Computed values

[DFT-r2SCAN] hexagonal CW (No. 187), pressure: 5 GPa: lowest optical phonon at the zone centre (negative if imaginary) = 585.4 cm⁻¹, resistivity from phonons at 300 K (in the basal plane) = 12.07 μΩ cm, resistivity from phonons at 300 K (along c) = 11.86 μΩ cm, electron-phonon coupling constant λ = 0.156, electrons' mean free path at 300 K = 26.22 nm [experimental value: CW (P-6m2) at ambient pressure: resistivity 19.2 μΩ cm (printed as conductivity), resistivity 19 μΩ cm]
[DFT-PBEsol] MoNb (No. 65), pressure: 8 GPa: lowest optical phonon at the zone centre (negative if imaginary) = 201.2 cm⁻¹
[DFT-r2SCAN] rock salt CZr (No. 225), (001) biaxial strain, ε = +1.5%: lowest optical phonon at the zone centre (negative if imaginary) = 360.0 cm⁻¹, resistivity from phonons at 300 K (in the basal plane) = 21.01 μΩ cm, resistivity from phonons at 300 K (along c) = 19.42 μΩ cm, electron-phonon coupling constant λ = 0.210, electrons' mean free path at 300 K = 18.62 nm [experimental value: unstrained CZr (Fm-3m): resistivity 42 μΩ cm (298 K); unstrained CZr (cubic (A1), Fm-3m): resistivity 42 μΩ cm]
[DFT-PBEsol] CSi (No. 156), +1% [1-100] uniaxial strain: lowest optical phonon at the zone centre (negative if imaginary) = 173.5 cm⁻¹, mean lattice thermal conductivity at 300 K = 283.9 W/(m K), lattice thermal conductivity across the c axis at 300 K = 326.0 W/(m K), lattice thermal conductivity along the c axis at 300 K = 199.6 W/(m K), mean lattice thermal conductivity at 300 K with a single isotope of each element = 317.3 W/(m K) [experimental value: unstrained CSi (4H, P63mc): thermal conductivity 345 W/(m K) (single crystal, along c, 300 K, semi-insulating); unstrained CSi (hexagonal α, P63mc): thermal conductivity 490 W/(m K) (single crystal, in the basal plane, 298 K); unstrained CSi (phase not stated): thermal conductivity 490 W/(m K) (approximate)]